amorphous Ge8Sb8Te84; r²SCAN+rVV10 (remark: a learned potential made the glass); vibrational entropy at 300 K: 6.12 k_B per atom; zero-point energy: 17.0 meV/atom
Gd3TiO (P-4m2), on the lattice of Gd3ZrO; PBEsol+DMFT; electronic heat capacity coefficient γ: 13.325 mJ/(mol K²)